First-principles data

CdO2Zn (Pna2_1, #33) / DFT-r2SCAN / magnetic moment 0.00 μB per formula unit
CrPS4 (chromium phosphorus tetrasulfide) (C2/m, #12) / SCAN+rVV10 (remark: other calculations of this phase find no net moment) / total moment μ_tot 3.0 μB per formula unit
B2 cobalt monoaluminide / DFT (LDA) / net magnetic moment 0.00 μB/formula unit
CeCd (P4/mmm) / DFT-r2SCAN / net magnetic moment per f.u. 0.00 μ_B
Cl5LiPa (C2/c, #15) / r2SCAN+rVV10 / magnetic moment per formula unit 0.00 μB
ScTe2 (P-3m1) / rVV10 / total magnetic moment per formula unit 0.00 μB
CoCu3O16P4 (Pm, #6) / r2SCAN+U / magnetic moment 0.00 μB per formula unit
AlNiF6 (R-3) / PBEsol+SOC (remark: other calculations of this phase find no net moment) / magnetic moment 1.02 μB/formula unit
AsMnS4 (C2/m, #12) / rev-vdW-DF2 / total moment μ_tot 2.06 μB per formula unit
Mg6TiO8 (Fm-3m) / r2SCAN+rVV10 / total spin moment 0.00 μB per formula unit
O6Si2Ti (C2, #5) / DFT-r2SCAN / net moment 0.00 μB/formula unit
BaGd2S4 (Pnma, #62) / DFT-r2SCAN (remark: the magnetic order is undecided) / magnetic moment per formula unit 0.00 μB
Fe3Ni4Pt (I4/mmm) / DFT (LDA) (remark: another spin order may be lower) / net moment 10.47 μB/formula unit
AsMg2Pt4 (P4/mmm, #123) / DFT-r2SCAN / total spin moment per formula unit 0.00 μB
Au3GdO6 (P6_3mc, #186) / DFT-r2SCAN (remark: the magnetic order is undecided) / total magnetic moment 0.00 μB per formula unit
BrNiO (Pmmn, #59) / rVV10 / magnetic moment per formula unit 0.85 μB
In2MgN2 (R-3m, #166) / DFT-HSE06 / net magnetic moment 0.00 μB per formula unit
NaFeF3 (sodium iron trifluoride) (Cmcm, #63) / r2SCAN+U / magnetic moment 0.00 μB/formula unit
N3SiTa (C2/m, #12) / DFT-r2SCAN / net moment 0.00 μB/formula unit
UFeSn (P-62m) / PBEsol+SOC (remark: doubtful; another spin order may be lower) / magnetic moment 0.97 μB per formula unit
C6NbTi5 (C2/m, #12) / DFT-r2SCAN / magnetic moment per formula unit 0.00 μB
cubic vanadium(II) oxide / DFT-HSE06 (remark: in its own antiferromagnetic order) / total spin moment 0.00 μB per formula unit
F6MgSn2 (Fdd2, #43) / DFT-r2SCAN / net moment per formula unit 0.00 μB
FeMgPt2 (Pmmm, #47) / OFR2 (remark: another spin order may be lower) / magnetic moment 3.64 μB/formula unit